Computed values

Within r2SCAN, Fe2TcIn intermetallic [Cmcm] (remark: the magnetic order is undecided) is found to have a total magnetic moment per formula unit of 5.53 μB.
CdZrO3 [R3c] was studied in r2SCAN, where its total magnetic moment per formula unit equals 0.00 μB.